| formula | symmetry | theory | remark | result |
|---|---|---|---|---|
| Na₃LaBr₆ | C2 | r²SCAN+rVV10 | - | unit cell volume (Z = 2) 629.8 Å³ |
| AgInGa₄S₄Se₄ | P-42m | LDA | - | unit cell volume 321.1 Å³; number of atoms in the cell 14; volume per atom 22.93 Å³ |
| Ge₂Sb₂Se₅ | P-3m1 | optB86b-vdW | - | unit cell volume 230.7 Å³; number of formula units Z 1 |
| YCuSn | P4/nmm | HSE | - | unit cell volume 132.8 Å³; number of formula units Z 2 |
| BAsO₃ | Pc | r²SCAN | - | unit cell volume (Z = 2) 144.1 Å³ |
| RbNaLi₂Se₂ | P4mm | GGA-PBEsol | - | unit cell volume 145.1 Å³; number of formula units Z 1; volume per atom 24.18 Å³ |
| WCoNiCu | Pmmm | SevenNet-0 (machine-learned potential) | doubtful: it relaxed to a cell whose proportions differ from the given one's by over 8% | unit cell volume 48.77 Å³; number of atoms in the cell 4 |
| PbMnO₃ | P6₃/mmc | r²SCAN+U | - | unit cell volume (Z = 4) 240.4 Å³ |
| Ta2WPtSe8 | P3m1 | optB88-vdW | - | unit cell volume 270.0 Å³; number of atoms in the cell 12; volume per atom 22.50 Å³ |
| ZrIrPtZn | I-4m2 | r²SCAN+D3(BJ) | - | unit cell volume (8 atoms) 125.3 Å³; volume per atom 15.66 Å³ |
| Y₂ScRh₃Ni₃In₃ | Imm2 | HSE12s | - | unit cell volume (Z = 2) 406.7 Å³ |
| wurtzite CdSe | P6₃mc | GGA-PBEsol | - | unit cell volume (4 atoms) 113.3 Å³ |
| Zr₂TiGaC₂ | P6₃/mmc | r²SCAN | - | unit cell volume 175.8 Å³; number of atoms in the cell 12 |
| EuAgSn₃ | I4mm | GGA-PBEsol | - | unit cell volume (Z = 2) 266.8 Å³; volume per atom 26.68 Å³ |
| NpIn₃ | Pm-3m | LDA | - | unit cell volume 91.33 Å³; number of atoms in the cell 4 |
| Sr₂YS₃ | Immm | r²SCAN+rVV10 | - | unit cell volume 294.7 Å³; number of atoms in the cell 12 |
| GdZnGe | P6₃/mmc | r²SCAN | - | unit cell volume (Z = 4) 247.0 Å³; volume per atom 20.58 Å³ |
| Sc₂LiAlGa | Pmc2₁ | GGA-PBEsol | - | unit cell volume (10 atoms) 192.0 Å³ |
| MgCdW₂O₆ | R3 | GGA-PBE | - | unit cell volume (hexagonal axes) 354.6 Å³; number of atoms in the cell 30 |
| Ba₂LuBiAu₂Te₆ | C2/m | GGA-PBEsol | - | unit cell volume (24 atoms) 736.1 Å³; volume per atom 30.67 Å³ |
| SrCo₂(AsO₄)₂ | I4₁cd | r²SCAN+U | - | unit cell volume 1255 Å³; number of formula units Z 8 |
| Zr₂SnS₆ | P-3m1 | rev-vdW-DF2 | - | unit cell volume (Z = 1) 203.2 Å³ |
| Sr₂Ca₂Bi₂O | Imm2 | PET-OMat-S (machine-learned potential) | - | unit cell volume (14 atoms) 421.5 Å³; volume per atom 30.10 Å³ |
| ZrBi | Cmcm | r²SCAN+rVV10 | - | unit cell volume (24 atoms) 601.0 Å³ |